First-principles data

We ran r2SCAN on the (001) surface of CaMgSnO4 [Imma] (ending in Sn2O4 over Ca and, on the other side, ending in Ca over 2 O) and found that its mean surface energy is 1.11 J/m², its filled surface states above valence top is 0.17 eV, its empty surface states below conduction bottom is 0.59 eV and its mean tensile surface stress averaged over directions is 2.0 N/m.
When L12 Ni3Cu (100) (NiCu termination above 2 Ni and, on the other side, 2 Ni termination above NiCu) is calculated with r2SCAN, the mean surface energy is 2.32 J/m² and the mean tensile surface stress averaged over directions is 2.2 N/m.
We ran r2SCAN on TbAuIn (0001) [P-62m] (Tb3Au termination above Au2In3 and, on the other side, Au2In3 termination above Tb3Au) and found that its mean surface energy is 1.28 J/m² and its mean tensile surface stress averaged over directions is 1.2 N/m.
When TbAl4 (011) [Imma] (Al termination above Tb and, on the other side, Tb termination above Al) is calculated with r2SCAN, the mean surface energy is 1.32 J/m² and the mean tensile surface stress averaged over directions is 0.1 N/m.
When Ca4Ru2O9 (10-1) [P2_1/c] (CaO0.5 (out of Ca3O) termination above half a plane of O, 3 O, CaRu2, 3 O, O and Ca3O and, on the other side, half a plane of O termination above Ca2O0.5 (out of Ca3O), O, 3 O, CaRu2, 3 O and O) is calculated with r2SCAN, the mean surface energy is 1.12 J/m², the filled surface states above valence top is 0.19 eV, the empty surface states below conduction bottom is 0.21 eV and the mean tensile surface stress averaged over directions is 0.1 N/m.
We ran r2SCAN on the (010) surface of WRu3 [Pmmn] (ending in WRu over 2 Ru and, on the other side, ending in 2 Ru over WRu) and found that its mean surface energy is 3.32 J/m² and its mean tensile surface stress averaged over directions is 2.6 N/m.
When Th3P4-type La3Te4 (110) (half a plane of La termination above Te) is calculated with r²SCAN+rVV10, the mean surface energy is 0.76 J/m² and the mean tensile surface stress averaged over directions is 0.0 N/m.
We ran r2SCAN on ScAuAl (11-22) [P-62c] (Au termination above Au and Sc and, on the other side, AuAl termination above Sc) and found that its mean surface energy is 1.42 J/m² and its mean tensile surface stress averaged over directions is 1.3 N/m.
We ran r²SCAN+rVV10 on MgZnSe2 (100) [P-4m2] (MgSe termination above ZnSe and, on the other side, ZnSe termination above MgSe) and found that its mean surface energy is 0.58 J/m² and its mean tensile surface stress averaged over directions is 0.3 N/m.
We ran r2SCAN on LaMg2AuGa (001) [I4mm] (La termination above Ga and, on the other side, Au termination above 2 Mg) and found that its mean surface energy is 1.10 J/m² and its mean tensile surface stress averaged over directions is 0.1 N/m.
When WMo3 (001) [Immm] (2 Mo termination above WMo and, on the other side, WMo termination above 2 Mo) is calculated with r2SCAN, the mean surface energy is 3.14 J/m² and the mean tensile surface stress averaged over directions is 3.3 N/m.
We ran r2SCAN on GeSi3 (101) [P-4m2] (GeSi termination above 2 Si and, on the other side, 2 Si termination above GeSi) and found that its mean surface energy is 1.47 J/m² and its mean tensile surface stress averaged over directions is 1.0 N/m.
We ran r2SCAN on the (110) surface of YNi4Al8 [I4/mmm] (ending in YNi2 over 2 Al and, on the other side, ending in 2 Al over 2 Al and 2 Ni) and found that its mean surface energy is 2.00 J/m² and its mean tensile surface stress averaged over directions is 1.5 N/m.
When LiDySn (10-10) [P6_3mc] (Li2Sn2 termination above 2 Dy and, on the other side, Li2Sn2 termination above Dy) is calculated with r2SCAN, the mean surface energy is 1.24 J/m² and the mean tensile surface stress averaged over directions is 0.6 N/m.
We ran r2SCAN on LiNb10O18 (011) [P2_1/c] (NbO4 termination above Nb and, on the other side, Li2O2 termination above NbO4) and found that its mean surface energy is 1.00 J/m² and its mean tensile surface stress averaged over directions is 0.1 N/m.
We ran r2SCAN on Sr4Fe3RuO12 (100) [P4/mmm] (half a plane of O termination above Sr2FeRuO2 and, on the other side, half a plane of O termination above Sr2Fe2O2) and found that its mean surface energy is 1.18 J/m² and its mean tensile surface stress averaged over directions is 0.7 N/m.
When Ta3Si2 (100) [P4/mbm] (Ta termination above Si and, on the other side, Si termination above Ta) is calculated with r2SCAN, the mean surface energy is 2.53 J/m² and the mean tensile surface stress averaged over directions is 2.9 N/m.
We ran r2SCAN on the (100) surface of Sr2Pd2Ge [Fdd2] (ending in Ge over Sr and, on the other side, ending in SrPd over SrPd and Ge) and found that its mean surface energy is 0.86 J/m² and its mean tensile surface stress averaged over directions is 0.9 N/m.
We ran r2SCAN on the (01-12) surface of Ba4ZrO6 [R-3c] (ending in half a plane of Ba over O) and found that its mean surface energy is 0.80 J/m² and its mean tensile surface stress averaged over directions is 0.8 N/m.
When CuMnTeO6 (001) [P4_2nm] (CuO2 termination above TeO2 and, on the other side, MnO2 termination above TeO2) is calculated with r2SCAN, the mean surface energy is 1.44 J/m² and the mean tensile surface stress averaged over directions is 1.5 N/m.
When the (0001) surface of TbMn6Sn6 [P6/mmm] (ending in 2 Sn over Sn and, on the other side, ending in Sn over 3 Mn) is calculated with r2SCAN, the mean surface energy is 0.88 J/m² and the mean tensile surface stress averaged over directions is 1.5 N/m.
We ran r2SCAN on γ-germanium nitride (100) (half a plane of Ge termination above Ge2N4) and found that its mean surface energy is 2.00 J/m², its filled surface states above valence top is 0.33 eV, its empty surface states below conduction bottom is 2.20 eV and its mean tensile surface stress averaged over directions is 0.8 N/m.
When Zr2CO (10-11) [R3m] (Zr termination above O and, on the other side, Zr termination above C) is calculated with r2SCAN, the mean surface energy is 2.14 J/m² and the mean tensile surface stress averaged over directions is 1.6 N/m.
We ran r2SCAN on Sc2IrPt (100) [P4/mmm] (IrPt termination above 2 Sc and, on the other side, 2 Sc termination above IrPt) and found that its mean surface energy is 2.25 J/m² and its mean tensile surface stress averaged over directions is 1.2 N/m.